## ZnBaSiO4 (P63, No. 173)
DFT (r2SCAN) results
unit cell volume: 625.4 Å³
number of formula units Z: 6

## Ag2Sc (I4/mmm, No. 139)
PET-OMAD-S (machine-learned potential) results
unit cell volume: 107.9 Å³
number of atoms in the cell: 6

## Mn2TaZr (Cmmm, No. 65)
DFT (r2SCAN) results
unit-cell volume (8 atoms): 120.5 Å³

## CuNi3Hf4 (Pm, No. 6)
DFT (r2SCAN) results
volume of the conventional unit cell (Z = 1): 129.8 Å³

## A-type Y2O3
MACE-MPA-0+D3(BJ) (machine-learned potential) results
volume of the unit cell (Z = 1): 67.90 Å³

## Ag4SiGeTe6 (Cm)
DFT (r2SCAN) results
unit cell volume: 741.9 Å³
number of formula units Z: 2

## IrBaNaH6 (F-43m, No. 216)
DFT (PBEsol) results
cell volume (Z = 4): 457.2 Å³

## Cu2In3Bi (Fmm2)
DFT (r2SCAN) results
volume of the unit cell (Z = 4): 498.7 Å³

## AuKICl (R3m, No. 160)
DFT (PBEsol) results
unit cell volume (hexagonal axes): 533.6 Å³
number of atoms in the cell: 12

## Rb2SrThS4 (P2/m)
r2SCAN+rVV10 results
volume of the unit cell (Z = 1): 240.7 Å³

## BiPO4 (P3221, No. 154)
r2SCAN+rVV10 results
conventional cell volume: 270.5 Å³
number of formula units Z: 3

## Na2Ga2Se3Te (C2)
DFT (r2SCAN) results
unit cell volume: 449.0 Å³
number of atoms in the cell: 16

## GaBNP (P3m1, No. 156)
DFT (PBE) results
unit cell volume (Z = 1): 48.11 Å³

## InSnBr3 (C2/m)
PET-MAD-S 1.6 (machine-learned potential) results
cell volume (Z = 4): 727.4 Å³

## GaLa8Ge5 (I-4, No. 82)
DFT (r2SCAN) results
cell volume V: 829.4 Å³
number of atoms in the cell: 28
volume per atom: 29.62 Å³

## Ga2Mn2Ge (C2/m, No. 12)
DFT (r2SCAN) results
unit cell volume (Z = 2): 157.5 Å³

## Cd4S3Se (Pmm2)
DFT (PBEsol) results
volume of the unit cell (8 atoms): 204.1 Å³

## W2TiC2 (Immm, No. 71)
DFT (PBEsol) results
unit cell volume: 115.4 Å³
number of formula units Z: 2
volume per atom: 11.54 Å³

## Sb2InP3 (P-6m2)
PET-MAD-S 1.6 (machine-learned potential) results
unit-cell volume (6 atoms): 156.9 Å³

## SnHfO3 (R3m)
DFT (PBEsol) results
cell volume V (hexagonal axes): 213.1 Å³
number of atoms in the cell: 15
volume per atom: 14.21 Å³

## Be2CdTe3 (C222, No. 21)
DFT (PBEsol) results
cell volume: 279.2 Å³
number of atoms in the cell: 12
volume per atom: 23.26 Å³

## RhTlLi2O4 (P2/m, No. 10)
DFT (r2SCAN) results
cell volume (8 atoms): 85.47 Å³

## TiHfSr2O6 (P4/m, No. 83)
MACE-MPA-0 (machine-learned potential) results
unit cell volume: 131.0 Å³
number of formula units Z: 1

## YSbSe (P4/nmm, No. 129)
r2SCAN+D4 results
unit cell volume: 150.8 Å³
number of atoms in the cell: 6
volume per atom: 25.13 Å³

## NaGaO2 (I-42d)
hybrid DFT (HSE06) results
volume of the conventional unit cell: 208.6 Å³
number of formula units Z: 4

## Ni2TiZrSi4 (Pm, No. 6)
PET-OMat-S (machine-learned potential) results
volume of the conventional unit cell: 110.5 Å³
number of formula units Z: 1

## In7PAs4Sb2 (R3m, No. 160)
hybrid DFT (HSE06) results
conventional cell volume (hexagonal axes, Z = 3): 1255 Å³
volume per atom: 29.89 Å³

## Al2CaO4 (Cmcm, No. 63)
DFT (r2SCAN) results
cell volume (Z = 4): 265.7 Å³
volume per atom: 9.490 Å³

## Cu3Ba6N5 (P42mc, No. 105)
DFT (r2SCAN) results
cell volume (28 atoms): 630.3 Å³

## SnK2S3 (Pnma, No. 62)
DFT (r2SCAN) results
conventional cell volume: 690.5 Å³
number of formula units Z: 4

## Hg7Cd24NbTe32 (Cm)
r2SCAN+rVV10 results
unit cell volume: 4431 Å³
number of formula units Z: 2
volume per atom: 34.62 Å³

## Nb3TaSe8 (P2/m, No. 10)
DFT (r2SCAN) results
unit cell volume (12 atoms): 269.7 Å³
volume per atom: 22.47 Å³